Computed values

G₀W₀@r2SCAN, with spin-orbit coupling where it matters, averaged at 300 K, over all directions run on AlGeO3 [P21/c] finished: ⟨mh*⟩ (G₀W₀) = 3.43 m_0
G₀W₀@r2SCAN, with spin-orbit coupling where it matters, averaged at 300 K, over all directions run on LiBS2 [I-42d], start: r²SCAN, carriers: holes finished: ⟨mh*⟩ (G₀W₀) = 0.52 m_0